First-principles data

## Sr2CaSn6 (C2/m)
r2SCAN results
unscreened plasma energy of free electrons: 2.85 eV
least unscreened plasma energy over polarisations: 1.85 eV
lowest plasmon: 11.97 eV
plasmonic quality −ε1/ε2 at 633 nm: 0.04
sunlight absorbed by an opaque piece: 42 %
daylight through a 10 nm film: 20 %

## Ba3LaInSe6 (R-3c)
r²SCAN+rVV10 results
electron mass (in the ab plane): 0.42 m_e
electron mass (along c): 0.32 m_e

## AgScS2 (P3m1)
r2SCAN results
shear modulus: 20.6 GPa
Young's modulus: 56.5 GPa
Poisson ratio: 0.37
density: 4.31 g/cm³
hydrostatic bulk modulus: 73.8 GPa
universal anisotropy index: 1.8

## Mg2Ni3In (P6_3/mmc), neutral antisite magnesium on the indium sublattice, 36 atoms/cell
r2SCAN results
mean outward shift of the defect site's first shell of neighbours: -0.023 Å
largest shift of a host atom: 0.030 Å

## SrPdGa (P6_3/mmc)
r2SCAN results
mean Bader basin volume (Sr): 20.0 Å³
mean Bader basin volume (Pd): 30.2 Å³
mean Bader basin volume (Ga): 23.5 Å³

## AgCuIn2Se4 (I-42m)
r²SCAN+rVV10 results
bulk over shear modulus: 3.44
longitudinal sound speed: 3.80 km/s
transverse sound speed: 1.74 km/s
mean sound speed: 1.96 km/s
Debye temperature: 198 K
minimum lattice thermal conductivity: 0.46 W/(m K)

## SrBi2Nb2O9 (Cmc21), (100) surface, ending in half a plane of O over Bi
r2SCAN results
surface energy: 0.94 J/m²

## SrV(PO4)2 (C2/m)
r²SCAN+U results
Neel temperature: 1.7 K
mean field temperature: 11 K
Curie Weiss temperature: -8.8 K

## Fe4Ir2GaSi (P-4m2)
r2SCAN results
unscreened plasma energy of free electrons: 5.12 eV
lowest plasmon: 20.79 eV
plasmonic quality −ε1/ε2 at 633 nm: 0.03
sunlight absorbed by an opaque piece: 42 %
daylight through a 10 nm film: 21 %
width of hyperbolic range: 0.00 eV

## Ba2RhPdZn6 (Fm-3m)
r2SCAN results
density: 6.28 g/cm³

## Zr32C31 (Pm-3m)
r2SCAN results
volume: 13.3 Å³ per atom

## BaSc2HfO6 (P4/mmm)
mBJ results
mean electron mass: 0.78 electron masses